We ran DFT (r2SCAN) on the (001) surface of Cd2SnSiP4 in I-4 (ending in half a plane of CdSn over 2 P, from the bulk band edges) and found that its surface electron affinity is 3.0 eV.
When a dilute As solute in Fe2P-type Pd₂Si is calculated with DFT (r2SCAN) (remark: it replaces Si), the heat of solution at saturation is -0.09 eV and the change of volume is 4.1 Å³ per solute atom.